First-principles data

Q: What does PET-MAD-S 1.6 (machine-learned potential) give for Pt7Te (space group Fm-3m, No. 225)?
A: The K_0 is 205 GPa.

Task: estimate the r2SCAN result for Sr2MnRh4Sn3 (space group P-4m2, No. 115).
Answer: largest spin magnetic moment in an atom-centered sphere 4.03 μB

Q: What does HSE06 give for GeVTe3 (space group R-3, No. 148)?
A: The calculated smallest direct gap is 0.90 eV.

Q: What does vdW-DF-cx give for a neutral Ba vacancy in Ba3AlN3 (space group P63/m, No. 176) (42-atom cell, μ_i = μ_i(pure element)) (remark: doubtful: it includes the strain energy of another functional's geometry)?
A: The formation energy E_f is 4.90 eV.

Task: estimate the r2SCAN+rVV10 result for Ni2AsSe3 (space group P-3m1, No. 164).
Answer: shortest Ni–Se distance 2.34 Å and shortest Ni–As distance 2.42 Å

Task: estimate the r2SCAN result for Ti3GeC2 (space group P63/mmc).
Answer: Ti 3d PDOS at E_F (states/eV/Ti atom) 0.54, Ge 4s PDOS at E_F (states/eV/Ge atom) 0.013, Ge 4p PDOS at E_F (states/eV/Ge atom) 0.15 and C 2p PDOS at E_F (states/eV/C atom) 0.045

Task: estimate the r2SCAN result for Ru-99 Mossbauer data on MgRuP (space group Pnma, No. 62).
Answer: Ru isomer shift δ (vs. Ru metal) -0.37 mm/s, Ru quadrupole interaction eQV_zz -0.21 mm/s, EFG V_zz (Ru) -2.73 ×10²¹ V/m² and Ru-site field-gradient asymmetry parameter 0.62

Task: estimate the r2SCAN+rVV10 with HSE06 band edges result for MoSeS (space group P-3m1, No. 164) (remark: only lower bounds).
Answer: p-type Fermi-level pinning energy relative to the valence band maximum -2.18 eV and n-type doping limit below the CBM -0.91 eV

Task: estimate the r2SCAN result for a neutral Ge vacancy in Sr3Al2Ge4 (space group C2/m, No. 12) (4i site at (0.29, 0, 0.94), Ge-rich conditions).
Answer: formation energy E_f 1.46 eV

Q: What does r2SCAN give for a film of WN on CdS (0001)?
A: The interface energy per unit area is -0.67 J m⁻².

Task: estimate the r2SCAN result for ZnSiP (space group C2/m, No. 12) (300 K).
Answer: intragrain lattice thermal conductivity along a for a grain size of 100 nm 12 W/(m·K), κ_L along b in a single 100 nm grain 14 W/(m·K) and intragranular κ_lat along the c axis (grain size 100 nm) 2.8 W/(m·K)

Q: What does r2SCAN+rVV10 give for the (101) surface of CsSrAsSe4 (space group P212121)?
A: The surface formation energy is 0.30 J m⁻².

Q: What does r2SCAN+U give for InAlCrF6 (space group C2, No. 5)?
A: The mean atomic spin moment of chromium including its induced spin density is 4 μB.

Q: What does r2SCAN give for Mg3Rh2In (space group Cmmm, No. 65)?
A: The CIELAB lightness is 76, the a* is -1, the b* (CIELAB color) is 11 and the chroma in the CIE L*a*b* colour space is 11.

Task: estimate the optB88-vdW result for Ge9C7 (space group P3m1, No. 156) (remark: doubtful: it includes the strain energy of another functional's geometry).
Answer: heat of formation 0.76 eV atom⁻¹

Q: What does r2SCAN with HSE06 band edges give for Ti on amorphous HfSiO4 (remark: a learned potential made the glass; doubtful)?
A: The p-type SBH is 4.861 eV.

Task: estimate the r2SCAN result for L12 TaIr3 (space group Pm-3m, No. 221).
Answer: maximum phonon frequency 220 1/cm, phonon band center 146 1/cm, Debye temp. (from avg. phonon frequency) 281 K, largest frequency gap in the phonon band structure 0 1/cm, zero-point energy (ZPE) 27.2 meV per atom and c_V(298 K) 0.126 J/g·K

Q: What does r2SCAN give for the (331) surface of WMo (space group Fd-3m)?
A: The work function is 4.31 eV.

Q: What does HSE06 give for YSc2IrO8 (space group Cmmm, No. 65)?
A: The calculated smallest direct gap is 0.81 eV.

Task: estimate the r2SCAN result for Nb2VMo2 (space group R-3m).
Answer: V/N 16.0 Å³ per atom

Task: estimate the r2SCAN result for Nb2W4Si5 (space group Ibam, No. 72).
Answer: V/N 14.6 Å³ per atom

Q: What does PBEsol give for InN (space group F-43m, No. 216) (under biaxial strain of +0.8% in the (001) plane)?
A: The elastic strain energy is 0.645 meV per atom and the avg. in-plane stress (+ = tension) is 0.990 GPa.

Q: What does r2SCAN+rVV10 give for AgCu2AsTe4 (space group I-42m)?
A: The rate of change of the top mode's frequency with pressure is 6.0 cm-1/GPa, the mode Grüneisen parameter of the highest-frequency phonon is 1.66, the smallest Gruneisen parameter of phonon modes at 50 cm-1 and above is -0.8 and the bulk modulus of elasticity is 56 GPa.

Task: estimate the LDA result for Ca4MgTe5 (space group Immm, No. 71).
Answer: harmonic average of the effective mass of holes over crystal directions 0.291 m0